Computed values

1. amorphous Ta2O5, Sc on Ta's site, mean over sites, Fermi level at the valence band's top, against hcp Sc and bcc Ta: r²SCAN (remark: the same calculation in HSE06 failed its lab check; a learned potential made the glass) E_f (q = 0) 2.44 eV, E_f (q = -1) 3.70 eV, E_f (q = -2) 4.33 eV
2. Rb2SnBrCl5 in I4mm: r2SCAN+rVV10 V_zz at the Br nucleus 34.9 ×10²¹ V/m², EFG asymmetry (Br) 0.00, magnitude of C_Q(Br) 260 MHz, Br NQR frequency ν_NQR (highest line) 130 MHz
3. MnFe4Ni15 in P4/mmm, Cu substituting for Fe (site 2 of 2), 25% Cu: r²SCAN density of states N(E) averaged over approximately E_F ± 0.4 eV 0.629 states/eV per atom, spin polarization around the Fermi energy -52.68 %, net spin magnetisation per cell 22.92 μ_B, maximum spin magnetic moment on a single atom 3.632 μ_B
4. Ca2VPt7P3 in I-4m2: r²SCAN V 3d orbital occupancy per atom 3.7, vanadium 3d band centre (filled states only, Fermi level at zero) -2.11 eV, Pt 5d orbital occupancy per atom 8.9, platinum 5d band centre (filled states only, Fermi level at zero) -4.02 eV, P 3p orbital occupancy per atom 3.9, phosphorus 3p band centre (filled states only, Fermi level at zero) -5.01 eV
5. MgNiSi2 in Cmcm: r²SCAN magnitude of C_Q(Ni) 1.43 MHz, Ni NQR frequency ν_NQR (highest line) 0.748 MHz, V_zz at the Si nucleus 2.77 ×10²¹ V/m², EFG asymmetry (Si) 0.02
6. BaAgCuSb2 in P4/nmm: LDA heat of formation -0.5 eV/atom
7. Sc2ZrGa in Pmma: r²SCAN computed energy band gap 0.0 eV
8. interface of K0.5Na0.5Ta0.5Sb0.5O3 with La0.5Bi0.5Al0.5Ga0.5O3 on a (001) La0.5Bi0.5Al0.5Ga0.5O3 substrate: a dielectric-dependent hybrid + SOC barrier height for holes going from the first layer to the second layer -1.029 eV, computed E_g(first layer) 5.469 eV, computed E_g(second layer) 4.052 eV
9. AuSn2As3 in Cc, holes: HSE06 + SOC Seebeck coefficient S at T = 600 K and doping concentration 1e+18 cm⁻³ -34 μV K⁻¹, Seebeck coefficient S at T = 600 K and doping concentration 1e+19 cm⁻³ -25 μV K⁻¹, Seebeck coefficient S at T = 600 K and doping concentration 1e+20 cm⁻³ 54 μV K⁻¹, Seebeck coefficient S at T = 600 K and doping concentration 1e+21 cm⁻³ 43 μV K⁻¹
10. SrPd2SnBi in P4/nmm: r²SCAN optical reflectivity R at 450 nm 29 %, optical reflectivity R at 550 nm 58 %, optical reflectivity R at 633 nm 67 %, optical reflectivity R at 650 nm 67 %
11. α-Mg2C3: TPSS computed direct gap E_g,dir 2.676 eV
12. Nb5Se2 in I4/mmm: rVV10 (remark: without LO-TO splitting) highest-frequency Γ mode without LO–TO splitting 225 cm⁻¹
13. C4H14MnN8O6 in P-1, (111) surface, terminated by H (out of CH3N) over O, half a layer of H, half a layer of H, half a layer of H, O, N, CH2N (out of CH3N) and CH: r2SCAN+rVV10 surface formation energy 0.3 J/m^2
14. MgCN2 in P63/mmc, native N interstitial: HSE donor level (0/+1) above E_v 0.51 eV, donor level (0/+1) below E_c 4.46 eV, acceptor level (−1/0) above E_v 2.49 eV, acceptor level (−1/0) below E_c 2.48 eV, double acceptor level (−2/−1) above E_v 3.93 eV, double acceptor level (−2/−1) below E_c 1.04 eV
15. Mg14FeCrO16 in Pmmm: r2SCAN+U shifted to the HSE06 gap computed absorption edge offset above E_g 0.46 eV, energy at which direct absorption first reaches 10 per micrometre 6.19 eV, direct optical absorption coefficient α at λ = 589 nm 0.00 per μm, limiting efficiency of a 0.5-micrometre-thick solar cell based on the direct absorption spectrum 3.0 %
16. C17H11N3 in P-1: r2SCAN+rVV10 C 2p orbital occupancy per atom 2.7, VBM-referenced center of mass of the occupied C 2p partial DOS -4.93 eV, H 1s orbital occupancy per atom 0.7, VBM-referenced center of mass of the occupied H 1s partial DOS -5.87 eV, N 2p orbital occupancy per atom 3.5, VBM-referenced center of mass of the occupied N 2p partial DOS -3.55 eV